{"formula": "Cr2GaNaO8", "sg": "C2/m", "xc": "HSE06", "calculated electronic band gap [eV]": 3.61}
{"formula": "potassium triiodide (KI3)", "sg": "C2/m", "xc": "PBE", "average volume per atom [Å³/atom]": 59.7}
{"formula": "BaNaP", "sg": "P-62m", "xc": "an independent-particle absorption spectrum (r2SCAN, shifted to HSE06's gap)", "absorption onset (α = 1 μm⁻¹) [eV]": 1.69, "high-frequency dielectric constant ε∞ in the independent-particle approximation": 7.23, "polarization anisotropy of the absorption onset [eV]": 0.40, "calculated offset of the absorption edge above Eg [eV]": 0.14}
{"formula": "PdBa2TeO6", "sg": "Fm-3m", "xc": "HSE06", "largest site-resolved magnetic moment [μ_B]": 1.34, "magnetization [T]": 0.00}
{"formula": "GeHfO3", "sg": "Amm2", "xc": "PBE", "remark": "doubtful", "average volume per atom [Å³/atom]": 14.1}
{"formula": "zinc-blende ZnSe", "sg": "F-43m", "case": "at 4 GPa", "xc": "PBEsol", "lattice parameter a [Å]": 5.530, "mass per unit volume [g/cm3]": 5.668, "average nearest-neighbour interatomic distance [Å]": 2.395, "shortest center-to-vertex distance in the Zn coordination polyhedron [Å]": 2.395, "maximum first-shell bond length around zinc [Å]": 2.395, "volume strain εV [%]": -5.199, "expt.": "ZnSe (F-43m) at ambient pressure: a = 5.668 Å (300 K); ZnSe (stilleite, cubic, F-43m) at ambient pressure: density = 5.263 g/cm³ (298 K, X-ray cell volume)"}
{"formula": "Ti4CN2", "sg": "I4/mmm", "xc": "PBEsol", "remark": "without LO-TO splitting", "highest optical phonon frequency at Γ [1/cm]": 728}
{"formula": "CoCuAl3", "sg": "P3m1", "xc": "PBEsol", "lowest ω_opt(Γ) (< 0 if imaginary) [1/cm]": 182.8, "basal-plane resistivity due to electron-phonon scattering at 300 K [micro-ohm cm]": 5.766, "phonon resistivity ρph parallel to c at T = 300 K [micro-ohm cm]": 9.325, "electron-phonon coupling parameter": 0.134, "mean free path of electrons at 300 K [nm]": 25.25}
{"formula": "VCsN2", "sg": "Fd-3m", "xc": "PBE", "mass per unit volume [g/cm3]": 4.79, "formation energy ΔEcp relative to the most competing phases [meV/atom]": -133, "cohesive energy [eV per atom]": 4.92}
{"formula": "NiPt2Co", "sg": "P2/m", "case": "neutral vacancy on the Ni sublattice (V_Ni), 32-atom cell", "xc": "r²SCAN", "average DOS within approximately ±0.4 eV of the Fermi level [states/eV per atom]": 0.862, "spin polarisation near the Fermi level [%]": -59.03, "total magnetization of the cell [μ_B]": 29, "maximum atom-resolved spin moment [μ_B]": 2.212}
{"formula": "barium disilicide (BaSi2)", "sg": "P6/mmm", "xc": "r²SCAN", "mass per unit volume [g/cm3]": 4.25, "cohesive energy [eV per atom]": 4.18, "total DOS at the Fermi energy [per eV per atom]": 0.62, "expt.": "BaSi2 (orthorhombic BaSi2 type, Pnma): density = 3.54 g/cm³"}
{"formula": "TiTa2CN2", "sg": "P-6m2", "xc": "PBEsol", "lowest ω_opt(Γ) (< 0 if imaginary) [1/cm]": 108.7, "phonon resistivity ρph parallel to c at T = 300 K [micro-ohm cm]": 53.83, "electron-phonon coupling parameter": 0.647, "mean free path of electrons at 300 K [nm]": 3.093}
{"formula": "caesium arsenide (Cs3As)", "sg": "P6_3/mmc", "xc": "r2SCAN+rVV10", "mass per unit volume [g/cm3]": 4.20, "formation energy ΔEcp relative to the most competing phases [meV/atom]": 11, "cohesive energy [eV per atom]": 1.80}
{"formula": "lithium tetrafluoroberyllate (Li2BeF4)", "sg": "P-1", "xc": "r2SCAN+rVV10", "magnetic moment [μB/atom]": 0.00}
{"formula": "Ti5SiSb2", "sg": "I4/mcm", "xc": "r2SCAN+rVV10", "maximum plasma energy ħω_p [eV]": 3.27, "plasma frequency anisotropy ωp,max/ωp,mid": 1.7}
{"formula": "titanium monophosphide (TiP)", "sg": "P6_3/mmc", "xc": "PBEsol", "ρ(300 K) [micro-ohm cm]": 23.4}
{"formula": "Sr3Ge2As4", "sg": "P2_1/c", "case": "-1% biaxial strain in the (001) plane", "xc": "PBEsol", "energy relative to the unstrained structure [meV/atom]": 1.342, "direction-averaged in-plane stress σip (positive for tension) [GPa]": -0.777}
{"formula": "Co2MgLuB8", "sg": "Amm2", "xc": "r²SCAN", "remark": "the magnetic order is undecided", "magnetic moment [μB/atom]": 0.07}
{"formula": "CrMnNaI6", "sg": "R3", "xc": "r²SCAN", "mass per unit volume [g/cm3]": 4.80, "formation energy ΔEcp relative to the most competing phases [meV/atom]": 109, "cohesive energy [eV per atom]": 2.49}
{"formula": "SnAu2BaS4", "sg": "C222_1", "xc": "PBE", "calculated electronic band gap [eV]": 0.96}
{"formula": "K2BrCl5", "sg": "P21/m", "xc": "r2SCAN+rVV10", "average volume per atom [Å³/atom]": 27.1}
{"formula": "magnesium hafnate (MgHfO3)", "sg": "R3c", "xc": "LDA", "magnetic moment [μB/atom]": 0.00}
{"formula": "TiSiO4", "sg": "I-4m2", "case": "+1.2% uniaxial strain along [110]", "xc": "HSE06", "calculated smallest valence-to-conduction band gap at the same k-point [eV]": 3.913}
{"formula": "hexagonal lithium phosphide", "case": "+1.5% biaxial strain in the (11-20) plane, other dimensions held", "xc": "PBE", "calculated electronic band gap [eV]": 0.73}
{"formula": "CrCsF3", "sg": "P3_121", "xc": "r2SCAN+rVV10", "magnetic moment [μB/atom]": 0.80}
{"formula": "Ag2Sr", "sg": "Fd-3m", "xc": "PBE", "mass per unit volume [g/cm3]": 6.71, "formation energy ΔEcp relative to the most competing phases [meV/atom]": 86, "cohesive energy [eV per atom]": 2.45, "total DOS at the Fermi energy [per eV per atom]": 0.67}
{"formula": "PdCoRb2F6", "sg": "Fm-3m", "xc": "r2SCANh", "ΔHf [eV per atom]": -2.49}
{"formula": "ZrLi8O6", "sg": "R-3", "xc": "HSE06", "calculated minimum direct energy gap [eV]": 6.96, "mass per unit volume [g/cm3]": 3.05, "formation energy ΔEcp relative to the most competing phases [meV/atom]": 1, "expt.": "density = 2.99 g/cm³"}
{"formula": "potassium lanthanum sulfide (KLaS2)", "sg": "R-3m", "case": "+4.5% biaxial strain in the (0001) plane, other dimensions held", "xc": "PET-OMAD-S (machine-learned potential)", "energy relative to the unstrained structure [meV/atom]": 30.27, "direction-averaged in-plane stress σip (positive for tension) [GPa]": 3.478}
{"formula": "Th(PO4)F", "sg": "P21/m", "xc": "r²SCAN", "magnetic moment [μB/atom]": 0.00}
{"formula": "GaAl2P2N", "sg": "I-4m2", "xc": "PBEsol", "mass per unit volume [g/cm3]": 3.388, "average nearest-neighbour interatomic distance [Å]": 2.155, "lattice parameter a [Å]": 3.646, "lattice parameter c [Å]": 14.73, "mean distance between the nitrogen site and the 4 closest atoms [Å]": 2.009}
{"formula": "HfTaC2", "sg": "P4/mmm", "xc": "PW91", "average DOS within approximately ±0.4 eV of the Fermi level [states/eV per atom]": 0.259}